DFT results

(VO)2(SeO3)2·5H2O (C2/c) by r2SCAN+U+rVV10 => m*h,b 2.7 mₑ
TaRu₇ intermetallic (P-6m2), temperature: 300 K by DFT-r2SCAN => percentage ratio of third-order to harmonic forces under classical thermal sampling 13, four-phonon share of heat-carrying phonon scattering in per cent 13, percentage contribution of tunneling to thermal conductivity 1